Computed values

Calculations on L12 Pt3Zn (space group Pm-3m) with r2SCAN yield a magnetic moment per formula unit of 0.00 μB.